Simulation summary

Task: estimate the r²SCAN result for BaMgO2 [P4/nmm].
Answer: in-plane (ab) electron effective mass 0.43 m₀ and me* along c 1.0 m₀

Q: What does r²SCAN give for Li3FeN2 [Ibam]?
A: The conduction-band effective mass along a is 2.6 m₀, the electron effective mass along b is 5.3 m₀ and the me* along c is 17 m₀.

Q: What does r²SCAN+U give for CeNdO2Cl2 [P4mm]?
A: The in-plane (ab) electron effective mass is 1.5 m₀ and the me* along c is 5.1 m₀.

Q: What does r²SCAN+rVV10 give for ReTe2 [P-1]?
A: The me* at 8° from [110] is 0.63 m₀, the me* at 9° from [1−10] is 1.3 m₀ and the effective mass of electrons at an angle of 12° to the normal of the ab plane is 2.1 m₀.

Task: estimate the r²SCAN+rVV10 result for CuGaTeSe [Cc].
Answer: me* along c 0.082 m₀, electron effective mass along b 0.093 m₀ and electron effective mass perpendicular to the bc plane 0.099 m₀

Task: estimate the r²SCAN+rVV10 result for Rb2Pb2Se2S [C2/m].
Answer: me* along c 0.24 m₀, electron effective mass perpendicular to the bc plane 1.1 m₀ and electron effective mass along b 1.3 m₀

Q: What does r²SCAN+rVV10 give for Na2PaSe3 [C2/m]?
A: The me* at 8° from [101] is 5.6 m₀, the me* at 7° from [10−1] is 12 m₀ and the electron effective mass along b is 21 m₀.

Task: estimate the r²SCAN+U+rVV10 result for Cu2MnBr8 [P-1].
Answer: me* at 10° from [10−1] 2.1 m₀, me* at 15° from [1−11] 2.3 m₀ and effective electron mass along a direction 13° from [010] 12 m₀